Simulation summary

Mg$_{2}$Sr$_{4}$Sb$_{2}$S$_{3}$ (P$\bar{3}$m1, No. 164) by r2SCAN+rVV10 → total magnetic moment per formula unit 0.00 μB
Ac$_{2}$Ra$_{3}$O$_{6}$ (P$\bar{3}$m1, No. 164) by r²SCAN → total magnetic moment 0.00 μB/formula unit
AlBa$_{3}$Sb$_{3}$ (Cmce, No. 64) by r²SCAN → magnetic moment per formula unit 0.00 μB
Fe$_{2}$BeO$_{4}$ (C2, No. 5) by r2SCAN+U → magnetic moment per formula unit 0.00 μB
NaAgGa2Te4 (I-4) by r²SCAN → total spin moment 0.00 μB/formula unit
Cs2NaMn3F12 (C2/m) by PBE → magnetic moment 12.00 μB/formula unit
BaMnAs2O8 (C2/m) by HISS (remark: not the ground state) → total spin moment 3.0 μB/formula unit
Li2FeF4 (Pmmm) by r2SCAN+U → magnetic moment 0.00 μB per formula unit
Ni$_{2}$MgO$_{3}$ (P$\bar{3}$m1, No. 164) by PBEsol (remark: other calculations of this phase find no net moment) → magnetic moment 4.00 μB/formula unit
LiPbAs (P63mc) by r²SCAN → total magnetic moment per formula unit 0.00 μB
CoFe$_{3}$YB (P6/mmm, No. 191) by r²SCAN → net magnetic moment 0.00 μB/formula unit
Ni$_{5}$ZrO$_{10}$B$_{2}$ (Pnma, No. 62) by r²SCAN → total spin moment per formula unit 0.00 μB
NbO$_{2}$F (P3$_{1}$21, No. 152) by r²SCAN → net magnetic moment 0.00 μB/formula unit
SiNH$_{6}$ (R$\bar{3}$m, No. 166) by r2SCAN+rVV10 → magnetic moment 0.00 μB/formula unit
AgIn2S3I (Cm) by r2SCAN+rVV10 → net moment 0.00 μB per formula unit
Hf$_{2}$Sc$_{2}$N$_{3}$ (R$\bar{3}$m, No. 166) by r²SCAN → total magnetic moment 0.00 μB/formula unit
V$_{3}$Tl$_{2}$O$_{7}$ (C2/m, No. 12) by r2SCAN+U → magnetic moment per formula unit 0.00 μB
KHgBr (P4/nmm) by HSE06 → magnetic moment per formula unit 0.00 μB
PtCo$_{4}$Mn$_{5}$ (P4/mmm, No. 123) by revTPSS (remark: another spin order may be lower) → total magnetic moment 21.13 μB per formula unit
Y$_{3}$SbTe$_{3}$ (Pm$\bar{3}$m, No. 221) by r2SCAN+rVV10 → total magnetic moment 0.00 μB per formula unit
InMnAgF$_{6}$ (P321, No. 150) by PBE+U (remark: another spin order may be lower) → total spin moment 5.00 μB/formula unit
HoTeF (R-3m) by r2SCAN+rVV10 (remark: 4f moments left out) → total spin moment per formula unit 0.00 μB
TiNa$_{2}$Br$_{6}$ (R3, No. 146) by r2SCAN+rVV10 → magnetic moment per formula unit 0.00 μB
lithiophorite (LiMn$_{3}$Al$_{2}$O$_{12}$H$_{6}$) by r2SCAN+U+rVV10 → total spin moment 0.00 μB/formula unit